Calculated properties

PBEsol gives Sr6Te5Se (C2/m) a unit-cell volume (24 atoms) of 840.2 Å³.
vdW-DF2 predicts that Ca$_{2}$PtAu (Amm2) has a unit-cell volume of 207.2 Å³, a number of formula units Z of 2 and a volume per atom of 25.90 Å³.
r2SCAN+rVV10 predicts that GeAs$_{2}$S (Pmn2$_{1}$) has a unit-cell volume (8 atoms) of 179.3 Å³ and a volume per atom of 22.41 Å³.
r²SCAN gives Al$_{2}$Ga$_{2}$As$_{3}$Sb (Amm2) a unit-cell volume of 389.8 Å³ and a number of formula units Z of 2.